r²SCAN run on CaIrSn (P4/nmm, No. 129) finished: E_f = -0.61 eV/atom
SCAN run on Ag3LiPd2Y6 (I4mm, No. 107) (remark: doubtful: it includes the strain energy of another functional's geometry) finished: E_f = -0.55 eV/atom